Simulation summary

[r²SCAN] YbBi2O4Cl (P4/mmm): unit cell volume = 131.7 Å³, number of formula units Z = 1
[MACE-MPA-0 (machine-learned potential)] IrRh2Fe3Co2 (Fmmm): unit cell volume (Z = 4) = 413.0 Å³